DFT results

[DFT (r2SCAN)] palladium cadmium arsenide PdCdAs (space group I4/mmm), (112)-oriented surface: surface energy = 0.7 J/m²
[r2SCAN+U] V3O5F3 (space group Cc): electrons per atom (filled shells, V 3d) = 2.9, band centre from the valence band top (filled shells, V 3d) = -4.17 eV, electrons per atom (filled shells, O 2p) = 4.7, band centre from the valence band top (filled shells, O 2p) = -3.85 eV, electrons per atom (filled shells, F 2p) = 5.6, band centre from the valence band top (filled shells, F 2p) = -5.13 eV